Computed values

When Rb2NaRuF6 (space group Fm-3m) is calculated with r2SCAN, the m*_DOS (electrons) is 36 m_e, the electron effective density of states (Nc) at 300 K is 5.5e+21 cm^-3, the ΔE to next CB (same spin) is 1.46 eV, the hole effective mass m_p* is 18 m_e, the density-of-states mass m_d* for holes is 13 m_e and the VB effective density of states at 300 K is 1.2e+21 cm^-3.